With revTPSS, we obtain for NiPd₂Si₄ in C2/m, no. 12 (remark: doubtful: it includes the strain energy of another functional's geometry) an energy of mixing from Pd3Si4 and Ni3Si4 in the C2/m structure of 2.785 meV/atom.